Computed values

We ran DFT (r2SCAN) on the vacancy-S pair (V_N–S_N) in zinc blende boron nitride (remark: S_N–v_N(0) can rearrange into a lower defect; S_N–v_N can rearrange into a lower defect) and found that its metastable acceptor level (0/-) above Ev is 5.06 eV. When the vacancy-Y pair (V_La–Y_La) in hexagonal lanthanum sesquioxide is calculated with hybrid DFT (HSE06) (remark: the host may rearrange around Y_La–v_La(-1)), the metastable double acceptor level (-/2-) above Ev is 2.29 eV and the metastable double acceptor level (-/2-) below Ec is 3.02 eV. We ran hybrid DFT (HSE06) on the vacancy-Hf pair (V_N–Hf_Si) in β-trisilicon tetranitride [P63/m] and found that its metastable triple donor level (3+/2+) above Ev is 0.42 eV, its metastable triple donor level (3+/2+) below Ec is 5.36 eV, its metastable double donor level (2+/+) above Ev is 0.13 eV and its metastable double donor level (2+/+) below Ec is 5.65 eV. When the vacancy-Al pair (V_O–Al_Hf) in ordered Hf0.5Zr0.5O2 [Pc] (long-range-ordered alloy) is calculated with hybrid DFT (HSE06), the metastable triple acceptor level (2-/3-) above Ev is 5.19 eV and the metastable triple acceptor level (2-/3-) below Ec is 0.39 eV. We ran hybrid DFT (HSE06) on the Y-N pair (Y_Ti–N_O) in anatase titanium(IV) oxide and found that its metastable triple donor level (3+/2+) above Ev is 2.40 eV, its metastable triple donor level (3+/2+) below Ec is 1.25 eV, its metastable double donor level (2+/+) above Ev is 1.65 eV, its metastable double donor level (2+/+) below Ec is 1.99 eV, its metastable donor level (+/0) above Ev is 2.74 eV and its metastable donor level (+/0) below Ec is 0.91 eV. We ran hybrid DFT (HSE06) on the Ga-P pair (Ga_i–P_N) in wurtzite gallium mononitride and found that its metastable triple donor level (3+/2+) above Ev is 2.09 eV, its metastable triple donor level (3+/2+) below Ec is 1.10 eV, its metastable double donor level (2+/+) above Ev is 1.86 eV and its metastable double donor level (2+/+) below Ec is 1.34 eV. We ran hybrid DFT (HSE06) on the vacancy-S pair (V_O–S_O) in monoclinic gallium sesquioxide and found that its metastable transition level (4+/3+) above Ev is 2.10 eV, its metastable transition level (4+/3+) below Ec is 2.09 eV, its metastable triple donor level (3+/2+) above Ev is 0.13 eV, its metastable triple donor level (3+/2+) below Ec is 4.06 eV, its metastable double donor level (2+/+) above Ev is 3.58 eV and its metastable double donor level (2+/+) below Ec is 0.60 eV. We ran DFT (r2SCAN) on the Sr-Mg pair (Sr_Hf–Mg_Hf) in orthorhombic HfO2 (hafnium(IV) oxide) [Pca21] (remark: the host may rearrange around Mg_Hf–Sr_Hf(0)) and found that its metastable acceptor level (0/-) above Ev is 0.78 eV. We ran DFT (r2SCAN) on the O-Nb pair (O_i–Nb_Zr) in monoclinic zirconium(IV) oxide (remark: Nb_Zr–O_i(+1) is lower with its parts further apart) and found that its metastable donor level (+/0) above Ev is 1.58 eV. When the Si-Si pair (Si_Al–Si_Al) in wurtzite aluminium nitride is calculated with DFT (r2SCAN), the metastable double donor level (2+/+) above Ev is 4.41 eV and the metastable donor level (+/0) above Ev is 4.06 eV.